## ScCrO3 (space group R3c), double counting: following, bands: r2scan, kelvin: 600, wavelength: 633
r2SCAN+DMFT at 600 K with no U on the anions results
paramagnetic band gap in the DMFT optical calculation: 2.5 eV
DMFT reflectance at 633 nm: 17 %
optical absorption coefficient α at λ = 633 nm (DMFT): 0.0 per μm
E(α = 5 μm⁻¹) in DMFT (insulator): 2.6 eV
α_sol (200 nm insulator film, DMFT): 15 %